compound & symmetry & method & ΔE to next VB (same spin) [eV] \\
\hline
AlGd$_{3}$NiS$_{7}$ & P6$_{3}$ & DFT (r2SCAN) & 0.00 \\
KNiO$_{8}$S$_{2}$ & P$\bar{3}$ & r²SCAN+U & 0.16 \\
Cu$_{2}$In$_{2}$O$_{5}$ & Pna2$_{1}$ & DFT (r2SCAN) & 0.04 \\
AcN$_{3}$Np & R$\bar{3}$c & DFT (r2SCAN) & 0.00 \\
CdF$_{8}$RbSr$_{2}$ & Pmmm & DFT (r2SCAN) & 0.00 \\
Cl$_{4}$In$_{2}$Mn & Pbam & r²SCAN+U+rVV10 & 0.54 \\
Pb2CuO2Cl2 & I4/mmm & r²SCAN+rVV10 & 0.39 \\
FeGe$_{2}$O$_{4}$ & Imma & r²SCAN+U & 0.16 \\